First-principles data

Within hybrid DFT (HSE06), CaPb2Te3 [P-3m1] is found to have a conventional cell volume (Z = 1) of 204.7 Å³.

Within rVV10, monoclinic zirconium triselenide (ZrSe3) [P21/m, no. 11] is found to have a unit cell volume (8 atoms) of 198.4 Å³.

orthorhombic chromium(III) oxychloride (CrOCl) [Pmmn, no. 59] was studied in rev-vdW-DF2, where its cell volume equals 94.62 Å³ and its number of atoms in the cell equals 6.

Within r²SCAN+rVV10, rhombohedral Th2La3 [R-3m, no. 166] is found to have a volume of the conventional unit cell (hexagonal axes) of 502.6 Å³ and a number of formula units Z of 3.

NbReS3Te [P3m1] was studied in PBE+D3(BJ), where its unit-cell volume equals 112.6 Å³ and its number of formula units Z equals 1.

Within HSE06+D3(BJ), Te2PtS6 [C2/m] is found to have a unit cell volume of 404.2 Å³ and a number of atoms in the cell of 18.

tetragonal Cs2GeCl3Br [I4mm, no. 107] was studied in MACE-MPA-0 (machine-learned potential), where its conventional cell volume (Z = 2) equals 519.0 Å³ and its volume per atom equals 37.07 Å³.

Within DFT-PBEsol, trigonal Sn9Si7 [P3m1, no. 156] is found to have a unit-cell volume (16 atoms) of 443.1 Å³.

BeTe [Cmc21] was studied in PET-OMAD-S (machine-learned potential), where its unit cell volume equals 177.0 Å³ and its number of atoms in the cell equals 8.

Within DFT-PBEsol, orthorhombic NiPdW [Cmcm, no. 63] is found to have a unit-cell volume of 159.6 Å³ and a number of atoms in the cell of 12.

rhombohedral In4AuNi2 [R-3m, no. 166] was studied in hybrid DFT (HSE06), where its unit cell volume (hexagonal axes) equals 415.0 Å³, its number of formula units Z equals 3 and its volume per atom equals 19.76 Å³.

trigonal Au3PtKC6N6 [P312, no. 149] was studied in BEEF-vdW, where its conventional cell volume equals 343.0 Å³, its number of formula units Z equals 1 and its volume per atom equals 20.17 Å³.

monoclinic In3AgSb2Te2 [C2, no. 5] was studied in r²SCAN+rVV10, where its volume of the conventional unit cell (16 atoms) equals 547.5 Å³.

orthorhombic Al5SeS4 [Immm, no. 71] was studied in r²SCAN+SOC, where its volume of the conventional unit cell equals 355.5 Å³ and its number of atoms in the cell equals 20.

trigonal Al2SrSi2 [P-3m1, no. 164] was studied in DFT-PBE, where its conventional cell volume equals 114.2 Å³ and its number of formula units Z equals 1.

orthorhombic Mo3V3Ta2 [Pmm2, no. 25] was studied in DFT-PBE, where its unit cell volume equals 124.3 Å³ and its number of formula units Z equals 1.

Within r²SCAN+rVV10, monoclinic Rb8At3Br4 [C2/m, no. 12] is found to have a volume of the unit cell (Z = 2) of 1472 Å³.

cubic IrLaK2O6 [Fm-3m, no. 225] was studied in DFT (r2SCAN), where its cell volume equals 616.8 Å³ and its number of formula units Z equals 4.

Within hybrid DFT (HSE06), ZnGa2O4 [Imma] is found to have a unit-cell volume (Z = 4) of 287.8 Å³.

Within DFT (r2SCAN), orthorhombic Ga4Sc [Imma, no. 74] is found to have a cell volume (Z = 4) of 342.8 Å³.

Mo2RhCu [P4mm] was studied in DFT (r2SCAN), where its unit cell volume equals 57.06 Å³, its number of atoms in the cell equals 4 and its volume per atom equals 14.27 Å³.

Within DFT (r2SCAN), monoclinic IrNi6V2 [C2/m, no. 12] is found to have a unit-cell volume of 203.6 Å³ and a number of formula units Z of 2.

tetragonal CdZn7Ba2 [P-4m2, no. 115] was studied in PET-OMat-S (machine-learned potential) (remark: doubtful: it relaxed to a cell whose proportions differ from the given one's by over 8%), where its volume of the conventional unit cell equals 235.9 Å³ and its number of formula units Z equals 1.

triclinic SnNbS2Se2 [P-1, no. 2] was studied in r²SCAN+D3(BJ), where its unit cell volume (6 atoms) equals 141.2 Å³.